K3Ca2NpO6 (C2/m) by r²SCAN => energy above hull 0.0 meV/atom, cohesive energy 5.09 eV/atom, density 4.58 g/cm³, formation energy with spin-orbit coupling -2.757 eV/atom
Cu2Ga2O5 (R3m, #160) by r²SCAN+D3(BJ) => energy of formation -1.33 eV per atom
SrSn2Se3 (Immm, #71), (101) surface, top layer a half-occupied layer of SrSe, then SnSe, from the bulk band edges by r²SCAN+rVV10 => surface electron affinity 2.95 eV
Ag2HgSiO4 (Fmm2) by HSE06+SOC => undoped conductivity over relaxation time (600 K) 0.00019 ×10¹⁸ per Ω m s, undoped conductivity over relaxation time (900 K) 0.013 ×10¹⁸ per Ω m s
hexagonal LaSeF (10-10) on top of tetragonal SnF4 (001) by r²SCAN+rVV10 => work of separation 0.587 J/m², shortest distance across 2.61 Å, interface dipole -1.59 eV
InGa4P2N2Sb (Imm2, #44) by WC => density of states within about 0.4 eV of the Fermi level 0.171 states/eV per atom
Ca2ZrNbN4 (P2/m, #10) by r²SCAN => nearest neighbours (Nb–N) 2.17 Å, nearest neighbours (Zr–N) 2.24 Å, nearest neighbours (Ca–N) 2.43 Å
SrGaTaO5 (C2/c, #15), promethium on the strontium site by r²SCAN with HSE06 band edges (remark: further charges may be stable) => emission width at 300 K (hole capture at charge 0) 0.66 eV
Rb3(B12H12)Cl (R-3m, #166) by GW (G0W0 from r²SCAN) => calculated least direct gap 8.01 eV, quasiparticle weight at valence top 0.82, quasiparticle weight at conduction bottom 0.86, calculated band gap with spin-orbit coupling 8.00 eV, calculated least direct gap with spin-orbit coupling 8.00 eV
PdSnF6 (R-3m) by N12 => lowest optical phonon at the zone centre (negative if imaginary) -85.20 cm⁻¹
cubic TmAu (100) on top of hexagonal CdS (10-10), lattice match 4 by r²SCAN+rVV10 => shortest distance across 2.69 Å, interface dipole -0.627 eV
Au6ZnBi (P4/mmm) by r²SCAN => mean Bader charge (Au) -0.24 e, mean Bader charge (Zn) 0.73 e, mean Bader charge (Bi) 0.68 e
Mg8CuAu2 (C2/m) by r²SCAN => field gradient Vzz (Cu) 1.62 ×10²¹ V/m², field gradient's asymmetry (Cu) 0.72, quadrupole coupling size (Cu) 8.62 MHz, highest NQR line (Cu) 4.67 MHz
Nb2Rh2InSb (I-42d, #122), p-type carriers by r²SCAN+SOC (remark: The undoped crystal's own electrons and holes change the coefficient by 10 μV/K or more up to 10¹⁸ per cm³ at 600 K and up to 10¹⁹ at 900 K, and the second set's often at heavier doping and lower temperature too. Those values hang on the gap, and on giving electrons and holes the same relaxation time. HSE06 gives these bands a gap of 0.82 eV) => Seebeck coefficient at 900 K (doping 1e+18 per cm³) 4 μV/K, Seebeck coefficient at 900 K (doping 1e+19 per cm³) 247 μV/K, Seebeck coefficient at 900 K (doping 1e+20 per cm³) 235 μV/K, Seebeck coefficient at 900 K (doping 1e+21 per cm³) 102 μV/K
AlCl3 (R-3, #148), at a pressure of 3 GPa by vdW-DF2 (remark: without LO-TO splitting) => top optical phonon 418 cm⁻¹
AuSnTe (P2_13, #198) by r²SCAN+rVV10 (remark: metallic, and in good metals electrons carry most of the heat) => bulk over shear modulus 2.81, longitudinal sound speed 3.40 km/s, transverse sound speed 1.67 km/s, mean sound speed 1.87 km/s, Debye temperature 189 K, minimum lattice thermal conductivity 0.43 W/(m K)
DyPd2Ge2 (I4/mmm, #139) by r²SCAN => elastic constant (C11) 174 GPa, elastic constant (C12) 76.6 GPa, elastic constant (C13) 113 GPa, elastic constant (C33) 192 GPa, elastic constant (C44) 46.7 GPa, elastic constant (C66) 29.5 GPa
Ca2NiP2 (C2/m, #12) by r²SCAN => elastic constant (C11) 130 GPa, elastic constant (C12) 35.3 GPa, elastic constant (C13) 56.4 GPa, elastic constant (C22) 169 GPa, elastic constant (C23) 38.7 GPa, elastic constant (C33) 125 GPa
CaBi4O9 (P2/c, #13) by r²SCAN+SOC (remark: The undoped crystal's own electrons and holes change the coefficient by 10 μV/K or more up to 10¹⁸ per cm³ at 900 K, and the second set's often at heavier doping and lower temperature too. Those values hang on the gap, and on giving electrons and holes the same relaxation time. r2SCAN usually makes a gap too narrow. HSE06 gives these bands a gap of 2.13 eV) => undoped Seebeck coefficient (best conducting, 900 K) -207 μV/K, undoped Seebeck coefficient (second, 900 K) -723 μV/K
Mg3Pd2PtGa3 (P-62m, #189) by r²SCAN => mean Bader charge (Mg) 1.60 e, mean Bader charge (Pd) -1.71 e, mean Bader charge (Pt) -1.89 e, mean Bader charge (Ga) 0.17 e
LaRh0.75Sc0.25O3 (Pnma, #62), chemically disordered alloy by r²SCAN => mean nearest neighbour distances (Sc–O) 2.08 Å, mean nearest neighbour distances (Rh–O) 2.06 Å
Lu3ScC3 (Cc) by PBEsol => mean electron mass 0.11 electron masses
LiH2As3O9 (P21/c) by r²SCAN => energy of formation -1.36 eV per atom
AgZnInS3 (Cm, #8) by PBEsol (remark: without LO-TO splitting) => top optical phonon 344 cm⁻¹
AlN (F-43m, #216) by PBE+D3 => energy of formation -1.44 eV per atom [experiment: AlN (P63mc): formation enthalpy = -322 kJ/mol, or -1.67 eV/atom]
ordered Sr0.25Ca0.75S (P4/mmm, #123), ε = +1.5% along [110], all other strain components zero by PBEsol => lowest optical phonon at the zone centre (negative if imaginary) 72.03 cm⁻¹, mean electronic relative permittivity 5.076, long-wavelength refractive index (mean over directions) 2.253
RbAlH2 (Pnma, #62) by r²SCAN => mean Bader charge (Rb) 0.81 e, mean Bader charge (Al) 0.81 e, mean Bader charge (H) -0.81 e
Cs2Gd2Bi2S (I4/mmm, #139) by r²SCAN+rVV10 => colour CIELAB (L*) 64, colour CIELAB (a*) -7, colour CIELAB (b*) 2, colour CIELAB (C*) 7
Na8GeO6 (P6_3cm, #185) by r²SCAN shifted to the HSE06 gap => onset of direct absorption at 1 per μm 3.30 eV, calculated onset above band gap 0.16 eV, onset of direct absorption at 10 per μm 5.16 eV, direct absorption at 589 nm 0.00 per μm, efficiency of an ideal solar cell 0.5 μm thick by direct absorption 2.1 %
CaY2Ge4O12 (Cmme, #67) by r²SCAN => electron mass (along a) 0.44 m_e, electron mass (along c) 0.45 m_e, electron mass (along b) 0.47 m_e
LaY7O12 (C2/c, #15), n-type carriers by r²SCAN+SOC => Seebeck coefficient at 600 K (doping 1e+18 per cm³) -537 μV/K, Seebeck coefficient at 600 K (doping 1e+19 per cm³) -342 μV/K, Seebeck coefficient at 600 K (doping 1e+20 per cm³) -166 μV/K, Seebeck coefficient at 600 K (doping 1e+21 per cm³) -65 μV/K
SiO2 (I-42d, #122), carbon on the oxygen site by r²SCAN with HSE06 band edges => emission width at 300 K (hole capture at charge -1) 0.82 eV